Computed values

We ran r2SCAN with HSE06 band edges on the PtSn/Ga₂AsP (001) interface (remark: this method failed its lab check) and found that its φBn is 1.27 eV and its φBp is 0.54 eV.

We ran r2SCAN+rVV10 with HSE06 band edges on P4/mmm Ba2Nb5O9(001) on Pmc21 ScAlN2(110) [wurtzite (10-10)] (remark: this method failed a lab check: a barrier's change between two metals on one substrate) and found that its φBn is 1.28 eV and its φBp is 2.93 eV.

We ran r2SCAN with HSE06 band edges on the NbS/β-Ga₂O₃ (010) interface (remark: this method failed its lab check) and found that its φBn is 0.42 eV and its φBp is 3.76 eV.

When the Ru (0001)/BaSO₄ (100) interface is calculated with r2SCAN+rVV10 with HSE06 band edges, the φBn is 3.23 eV.

When the NiSi₂/Si (001) interface, with interfacial Se is calculated with r2SCAN with HSE06 band edges (remark: this method failed its lab check), the φBn is -0.05 eV and the φBp is 1.17 eV.

When Ge→Sb substitution at the TiGe₂(010)/Ge(001) junction interface (1.24·10¹⁴ at./cm²) is calculated with DFT-HSE06 (remark: an idealized interface; the same calculation in r2SCAN failed its lab check), the Schottky barrier height for electrons is 0.52 eV and the p-type SBH is 0.23 eV.

When a hexagonal NbSe₂ (0001)/cubic Si (111) Schottky contact is calculated with r2SCAN+rVV10 with HSE06 band edges (remark: this method failed a lab check: a barrier's change between two metals on one substrate), the φBn is 0.187 eV and the φBp is 0.929 eV.

We ran r2SCAN+rVV10 with HSE06 band edges on a hexagonal Y₅Ge₃ (101̄0)/rhombohedral AlF₃ (112̄0) Schottky contact (remark: this method failed a lab check: a barrier's change between two metals on one substrate) and found that its φBn is 2.42 eV and its φBp is 8.32 eV.

We ran r2SCAN with HSE06 band edges on the Ta₂Se/AlN (101̄0) interface (remark: this method failed its lab check) and found that its φBn is 2.65 eV and its φBp is 2.96 eV.

We ran r2SCAN with HSE06 band edges on Bi on AlSb(110) (remark: this method failed a lab check: a barrier's change between two contacts on one III–V crystal; this method failed a lab check: a barrier's change between two nitrides or other such compounds on Si or Ge) and found that its φBn is 1.04 eV and its φBp is 0.54 eV.

When a tetragonal SrNb₄O₆ (001)/tetragonal KGa₃ (112) Schottky contact is calculated with r2SCAN+rVV10 with HSE06 band edges (remark: this method failed a lab check: a barrier's change between two metals on one substrate), the φBn is 0.582 eV and the φBp is -0.0631 eV.

We ran r2SCAN+rVV10 with HSE06 band edges on a fcc Cu (100)/rhombohedral RbTmO₂ (101̄4) Schottky contact, lattice match 3 (remark: this method failed a lab check: a barrier's change between two metals on one substrate; 4f levels left out) and found that its φBn is 2.15 eV and its φBp is 2.97 eV.

We ran r2SCAN with hybrid band edges on amorphous Al0.6P0.4O1.16N0.5 on GaN (remark: a learned potential made the glass; this method failed a lab check: barrier for electrons) and found that its conduction band discontinuity (insulator relative to the semiconductor) is 3.317 eV.

We ran r2SCAN with HSE06 band edges on the ReO₃/AlGaSb₂ (001) interface (remark: this method failed its lab check) and found that its φBn is 0.91 eV and its φBp is -0.07 eV.

We ran r2SCAN+rVV10 with HSE06 band edges on a L12 ScRh₃ (100)/tetragonal CuBSe₂ (101) Schottky contact (remark: this method failed a lab check: a barrier's change between two metals on one substrate) and found that its φBn is 1.62 eV and its φBp is 0.728 eV.

When the IrSn₂/GaN (0001̄) interface is calculated with r2SCAN with HSE06 band edges (remark: this method failed its lab check), the φBn is 1.68 eV and the φBp is 1.47 eV.

When the NiAl (110)/AlN (112̄0) interface is calculated with r2SCAN+rVV10 with HSE06 band edges, the φBn is 2.97 eV.

When the TaIr/Si (001) interface is calculated with r2SCAN with HSE06 band edges (remark: this method failed its lab check), the φBn is 0.55 eV and the φBp is 0.57 eV.

When a fcc Al (100)/zinc-blende BeTe (100) Schottky contact, lattice match 2 is calculated with r2SCAN+rVV10 with HSE06 band edges (remark: this method failed a lab check: a barrier's change between two metals on one substrate), the φBn is 1.59 eV and the φBp is 0.789 eV.

We ran r2SCAN with HSE06 band edges on the ScZn/SiGe (110) interface (remark: this method failed its lab check) and found that its φBn is 0.43 eV and its φBp is 0.61 eV.

When a tetragonal NbPd₃ (001)/tetragonal Nd₂O₂Te (102) Schottky contact is calculated with r2SCAN+rVV10 with HSE06 band edges (remark: this method failed a lab check: a barrier's change between two metals on one substrate; 4f levels left out), the φBn is 0.88 eV and the φBp is 1.29 eV.

When monolayer ZrSe2 on MoSi2(110) is calculated with r2SCAN+rVV10 with HSE06 band edges (remark: this method failed a lab check: a barrier's change between two contacts, against spectra), the φBn is 0.304 eV and the φBp is 0.739 eV.

When a fcc Pt (110)/monoclinic Ga₂O₃ (100) Schottky contact is calculated with r2SCAN+rVV10 with HSE06 band edges (remark: this method failed a lab check: a barrier's change between two metals on one substrate), the φBn is 0.77 eV and the φBp is 3.40 eV. Experimentally, Pt on Ga2O3 (β) has a Schottky barrier for electrons of 1.01 eV (3e+17 carriers per cm³, n-type, ideality factor 1.07, I-V).

When the PdSi/Si (111) interface, with interfacial P is calculated with r2SCAN with HSE06 band edges (remark: this method failed its lab check), the φBn is 0.78 eV and the φBp is 0.34 eV.

When monolayer α-In₂Se₃ (tetrahedral In down)/Ti (101̄0) is calculated with r2SCAN+rVV10 with HSE06 band edges (remark: the sheet didn't stay whole; this method failed a lab check: a barrier's change between two contacts, against spectra), the φBn is 0.406 eV and the φBp is 1.131 eV.

When the Na/ZnTe (001) interface is calculated with r2SCAN with HSE06 band edges (remark: this method failed a lab check: a barrier's change between two contacts on one III–V crystal; this method failed a lab check: a barrier's change between two nitrides or other such compounds on Si or Ge), the φBn is 0.268 eV and the φBp is 1.69 eV.

When Fm-3m Pt(111) on P42/mnm Bi2MgO6(101), fit 2 is calculated with r2SCAN+rVV10 with HSE06 band edges (remark: this method failed a lab check: a barrier's change between two metals on one substrate), the φBn is -0.668 eV and the φBp is 1.74 eV.

When the Ga/AlAs (001) interface is calculated with r2SCAN with HSE06 band edges (remark: this method failed a lab check: a barrier's change between two contacts on one III–V crystal; this method failed a lab check: a barrier's change between two nitrides or other such compounds on Si or Ge), the φBn is 0.985 eV and the φBp is 1.01 eV.

We ran r2SCAN with HSE06 band edges on the V₃Si/CdS (0001) interface (remark: this method failed a lab check: a barrier's change between two contacts on one III–V crystal; this method failed a lab check: a barrier's change between two nitrides or other such compounds on Si or Ge) and found that its φBn is -0.328 eV and its φBp is 2.49 eV.

We ran r2SCAN+rVV10 with HSE06 band edges on a rhombohedral Ni₃Se₂ (101̄1)/cubic TiPtSn (110) Schottky contact (remark: this method failed a lab check: a barrier's change between two metals on one substrate) and found that its φBn is 0.746 eV and its φBp is 0.459 eV.

When Fm-3m Al(100) on Fm-3m CrN(100) is calculated with r2SCAN+rVV10 with HSE06 band edges (remark: this method failed a lab check: a barrier's change between two metals on one substrate), the φBn is 0.631 eV and the φBp is 0.987 eV.

When P6/mmm YSi2(11-20) on I4122 CdAs2(100) is calculated with r2SCAN+rVV10 with HSE06 band edges (remark: this method failed a lab check: a barrier's change between two metals on one substrate), the φBn is 0.200 eV and the φBp is 0.709 eV.